Calculated properties

orthorhombic CdSeSnTe (No. 31) / r2SCAN+rVV10 / lowest Γ-point phonon frequency excluding acoustic modes (imaginary reported as negative): 30.38 cm⁻¹
monoclinic Cu₂GaInSe₂Te₂ (No. 5), -3% isotropic strain within the (001) plane / DFT-PBEsol / lowest Γ-point phonon frequency excluding acoustic modes (imaginary reported as negative): 47.59 cm⁻¹
cubic MgO₂, (001)-plane biaxial strain: -4.5%, cell clamped out of plane / optB88-vdW / lowest Γ-point phonon frequency excluding acoustic modes (imaginary reported as negative): 210.8 cm⁻¹
trigonal As₂C₂Nb₃Ta (No. 156) / PET-OMat-S (machine-learned potential) / lowest Γ-point phonon frequency excluding acoustic modes (imaginary reported as negative): 94.18 cm⁻¹
orthorhombic BaO₆Pt₂Zn (No. 38) / DFT-PBEsol / lowest Γ-point phonon frequency excluding acoustic modes (imaginary reported as negative): 80.75 cm⁻¹
tetragonal Al₃CaIr (No. 107) / PET-OMat-S (machine-learned potential) / lowest Γ-point phonon frequency excluding acoustic modes (imaginary reported as negative): 103.5 cm⁻¹
cubic AlIrMgZr (No. 216) / CAM-B3LYP / lowest Γ-point phonon frequency excluding acoustic modes (imaginary reported as negative): 156.7 cm⁻¹
trigonal Al₇GaSb₈ (No. 156) / DFT-r2SCAN / lowest Γ-point phonon frequency excluding acoustic modes (imaginary reported as negative): 25.72 cm⁻¹ / lattice thermal conductivity at 300 K, averaged over x, y and z: 35.98 W m-1 K-1 / in-plane (⊥ c) lattice thermal conductivity at 300 K: 40.32 W m-1 K-1 / c-axis lattice thermal conductivity at 300 K: 27.29 W m-1 K-1 / directionally averaged lattice thermal conductivity at 300 K without isotope scattering: 37.10 W m-1 K-1
orthorhombic CdSe₃Te₂Zn₄ (No. 44) / Stillinger-Weber (force field) / lowest Γ-point phonon frequency excluding acoustic modes (imaginary reported as negative): 49.78 cm⁻¹
Ga5AlN2P4 (P3m1), -0.8% biaxial strain in the (11-20) plane / PET-OMat-S+D3(BJ) (machine-learned potential) / lowest Γ-point phonon frequency excluding acoustic modes (imaginary reported as negative): 47.16 cm⁻¹
tetragonal AgCuGeHgSe₄ (No. 82), (100)-plane biaxial strain: +1%, cell clamped out of plane / DFT-PBEsol / lowest Γ-point phonon frequency excluding acoustic modes (imaginary reported as negative): 28.47 cm⁻¹
orthorhombic Co₂N (No. 58) / DFT-r2SCAN / lowest Γ-point phonon frequency excluding acoustic modes (imaginary reported as negative): 119.3 cm⁻¹